[DFT (r2SCAN)] CeCdTl (space group P63/mmc, No. 194): d ln μ/d ln V of the magnetic moment μ = -0.01, bulk modulus = 50.2 GPa